First-principles data

Pd4AgSn [C2/m] / r2SCAN meta-GGA / cell volume (Z = 2) 192.5 Å³
Al3GaN2As2 [Amm2] / vdW-DF-cx / volume of the conventional unit cell 260.2 Å³ / number of formula units Z 2
Ca2CuZn3 [R-3m] / r2SCAN meta-GGA / conventional cell volume (hexagonal axes) 340.8 Å³ / number of atoms in the cell 18 / volume per atom 18.94 Å³
AgBSiO4 [I-4] / MS-PBEl / conventional cell volume (Z = 2) 161.1 Å³
TaWCN [Cm] / rev-vdW-DF2 / unit-cell volume (8 atoms) 85.04 Å³
CsCl-type CaPd / GGA-PBEsol / volume of the unit cell 41.58 Å³ / number of atoms in the cell 2
Sc3B4Cl [P-6m2] / r2SCAN meta-GGA / unit cell volume (8 atoms) 95.28 Å³ / volume per atom 11.91 Å³
alpha-manganese monotelluride / r2SCAN meta-GGA / unit cell volume (4 atoms) 97.88 Å³ / volume per atom 24.47 Å³
SnGeS3 [P-31m] / r²SCAN+rVV10 / cell volume 229.3 Å³ / number of formula units Z 2
Ga2AlNP2 [P3m1] / GGA-PBEsol / conventional cell volume 103.3 Å³ / number of atoms in the cell 6
Li2CeSnS4 [P2/m] / r2SCAN meta-GGA / cell volume 168.7 Å³ / number of formula units Z 1
NbVCSe2 [P3m1] / r²SCAN+rVV10 / unit-cell volume (Z = 1) 80.70 Å³